DFT results

LiPtIn4 [I4/mcm, no. 140] / r²SCAN+rVV10 / conventional cell volume (Z = 4): 498.5 Å³
AlB2-type ZrB2 [P6/mmm] / HISS / unit cell volume: 30.26 Å³ / number of atoms in the cell: 3
Li2Ca2Ta3O10 [I4/mmm, no. 139] / r2SCAN / unit-cell volume (34 atoms): 408.0 Å³ / volume per atom: 12.00 Å³
SnHg2Zn2Se5 [R3m, no. 160] / r2SCAN / cell volume V (hexagonal axes): 836.9 Å³ / number of atoms in the cell: 30 / volume per atom: 27.90 Å³
BeMoSe2S [P3m1] / HSE06+D3 / volume of the unit cell: 86.60 Å³ / number of atoms in the cell: 5
Cs2NaRhF6 [Fm-3m, no. 225] / PET-MAD-S 1.6+D3(BJ) (machine-learned potential) / unit-cell volume (40 atoms): 654.3 Å³
TiTaMo2 [P4mm, no. 99] / EAM (force field) / unit-cell volume: 66.10 Å³ / number of formula units Z: 1
SrOs2O6 [P-31m] / r2SCAN / cell volume V (9 atoms): 126.2 Å³ / volume per atom: 14.02 Å³
SnGe [Imm2, no. 44] / GFN1-xTB (tight binding) / unit cell volume (12 atoms): 338.1 Å³
Ir5CoAl4 [P4/mmm] / r2SCAN (remark: doubtful: the cell isn't fully relaxed) / cell volume V: 133.6 Å³ / number of formula units Z: 1 / volume per atom: 13.36 Å³
MnCo4Cd2In [Pmmm, no. 47] / r2SCAN (remark: doubtful) / unit cell volume (8 atoms): 116.6 Å³
LiICl4 [P-1, no. 2] / r²SCAN+D4 / unit cell volume (Z = 1): 151.1 Å³ / volume per atom: 25.18 Å³
Cs3PSe4 [Pnma] / r²SCAN+rVV10 / cell volume V (32 atoms): 1171 Å³
MgSnO2 [P4mm] / rev-vdW-DF2 / unit cell volume (Z = 1): 71.79 Å³
YPd2P2 [P4/mmm, no. 123] / HSE03+SOC / unit cell volume (5 atoms): 82.66 Å³
AuCu3-type ThSn3 [Pm-3m, no. 221] / r2SCAN / unit-cell volume (4 atoms): 106.8 Å³
CsAcGeTe4 [P21, no. 4] / r2SCAN / volume of the conventional unit cell (14 atoms): 589.0 Å³
FeNiP [P-62m] / r2SCAN / volume of the conventional unit cell: 101.2 Å³ / number of atoms in the cell: 9
La2Ni2In [P4/mbm, no. 127] / PBEsol / unit cell volume: 215.5 Å³ / number of formula units Z: 2
RbLi2AcBi2 [P-3m1] / HSE06 / unit-cell volume: 201.2 Å³ / number of formula units Z: 1
GaAlSe3 [Cc] / PBE / cell volume V: 523.5 Å³ / number of atoms in the cell: 20
CsPaTe3 [P63/mmc] / r²SCAN+rVV10 / unit cell volume (Z = 2): 422.0 Å³ / volume per atom: 42.20 Å³
TiO [P-6m2, no. 187] / GFN1-xTB (tight binding) / volume of the unit cell: 20.70 Å³ / number of formula units Z: 1 / volume per atom: 10.35 Å³
CsRbSnI6 [F-43m, no. 216] / PBEsol / volume of the unit cell: 1523 Å³ / number of formula units Z: 4
Zr4Hf3N7 [C2/m] / MACE-MPA-0 (machine-learned potential) / cell volume V: 335.9 Å³ / number of formula units Z: 2
Zr5Nb3 [P4/mmm] / r2SCAN / cell volume (8 atoms): 168.2 Å³
FeCu3Al6 [P3m1, no. 156] / r2SCAN / volume of the unit cell (10 atoms): 143.6 Å³
ScAl4BN6 [P3m1, no. 156] / AM05 / unit cell volume (Z = 1): 124.1 Å³ / volume per atom: 10.34 Å³
NOCl [Pnma] / r²SCAN+D4 / unit-cell volume: 242.5 Å³ / number of atoms in the cell: 12 / volume per atom: 20.21 Å³
Zr8Ni2AlGa [P422, no. 89] / PBEsol / unit cell volume (12 atoms): 226.8 Å³
Fe3Mn2Pt4Ag3 [P2/m, no. 10] / PBEsol / unit-cell volume (Z = 1): 172.2 Å³ / volume per atom: 14.35 Å³
K4CuP2S8 [P-1, no. 2] / r2SCAN / unit cell volume: 392.6 Å³ / number of atoms in the cell: 15